With r2SCAN+U, we obtain for the (010) surface of SrFeF5 (space group P21/c) (ending in half a plane of F over F, from the bulk band edges) a valence band maximum below the vacuum level of 8.66 eV. Calculations on the (100) surface of Mg2Zn3S5 (space group Imm2) (7.7 Å film) with HISS yield a valence band maximum below the vacuum level of 7.32 eV. Calculations on a CuScW2O8(1-11) slab (space group P-1, No. 2) (O termination above O and O, from the bulk band edges) with r2SCAN yield a valence band maximum below the vacuum level of 5.87 eV. Calculations on the (010) surface of MgZnAl2As2Te2 (space group Pmc21) with r2SCAN yield a valence band maximum below the vacuum level of 5.36 eV. With r2SCAN, we obtain for the (0001) surface of BaAl(BO3)F2 (space group P-62c) (ending in AlBO3 over F, from the bulk band edges) a valence band maximum below the vacuum level of 8.07 eV. With r2SCAN, we obtain for a Gd5Y3O12(011) slab (space group I212121, No. 24) (GdO2 termination above Y2O2, from the bulk band edges) a valence band maximum below the vacuum level of 5.05 eV. Calculations on the (011) surface of Pr4N2Te3 (space group Pnma) (ending in Te over Pr, from the bulk band edges) with HSE06 (remark: 4f levels left out) yield a valence band maximum below the vacuum level of 4.74 eV. Calculations on a MnTiVSe2S2(201) slab (space group Cm, No. 8) (half a layer of Mn termination above S, from the bulk band edges) with r2SCAN yield a valence band maximum below the vacuum level of 4.57 eV. With r2SCAN, we obtain for the (001) surface of MoO(PO4) (space group P4/n) a valence band maximum below the vacuum level of 6.33 eV. Calculations on a Ca2CrNbO6(010) slab (space group P21/c, No. 14) (2 O termination above Ca, from the bulk band edges) with HSE06 yield a valence band maximum below the vacuum level of 6.73 eV. With r2SCAN, we obtain for the (010) surface of MgZn2O3 (space group Cc) (ending in Zn2O2 over MgZnO2, from the bulk band edges) a valence band maximum below the vacuum level of 6.45 eV. Calculations on an ordered Ga0.5Al0.5As0.5Sb0.5(100) slab (space group Pmm2, No. 25) (14.6 Å film) with PBEsol yield a valence band maximum below the vacuum level of 4.68 eV. Calculations on a Lu3TaO7(011) slab (space group C2221, No. 20) with r2SCAN yield a valence band maximum below the vacuum level of 6.32 eV. With r2SCAN, we obtain for a Sr3Cu2Sc2O5S2(101) slab (space group I4/mmm, No. 139) (half a layer of Sr termination above O, from the bulk band edges) a valence band maximum below the vacuum level of 3.11 eV. Calculations on an ordered BeSnAs1.5P0.5(001) slab (space group C2, No. 5) (Sn termination above As, from the bulk band edges) with r2SCAN yield a valence band maximum below the vacuum level of 5.00 eV. With r2SCAN+U, we obtain for a manganese(IV) selenite(010) slab (space group P21/c, No. 14) (O termination above O, Se, O and Mn, from the bulk band edges) a valence band maximum below the vacuum level of 9.36 eV. With HSE06, we obtain for a trirutile magnesium tantalate(101) slab (O termination above half a layer of Mg and O, from the bulk band edges) a valence band maximum below the vacuum level of 7.64 eV. With r2SCAN, we obtain for a PbZrO4(001) slab (space group I41/a, No. 88) a valence band maximum below the vacuum level of 7.46 eV. Calculations on the (11-1) surface of BiMoO4F (space group C2/m) (ending in O over Mo, O and 2 O, from the bulk band edges) with r2SCAN yield a valence band maximum below the vacuum level of 8.58 eV. Calculations on the (101) surface of Al2TeSe4 (space group I4/m) (ending in Se over Al, Se and Te, from the bulk band edges) with r2SCAN+rVV10 yield a valence band maximum below the vacuum level of 5.91 eV. With r2SCAN, we obtain for a KTlCl4(101) slab (space group I41/a, No. 88) (12.6 Å film) a valence band maximum below the vacuum level of 7.29 eV. Calculations on a La11Mn3C18(0001) slab (space group R-3, No. 148) (La termination above La9Mn3C18, from the bulk band edges) with HSE06 yield a valence band maximum below the vacuum level of 3.32 eV. Calculations on the (001) surface of TaNbO4 (space group C2/m) (ending in O over Ta, from the bulk band edges) with r2SCAN yield a valence band maximum below the vacuum level of 5.41 eV. Calculations on a beryllium sulfide(11-20) slab (space group P63mc, No. 186) (BeS termination above BeS, from the bulk band edges) with HSE06 yield a valence band maximum below the vacuum level of 7.07 eV.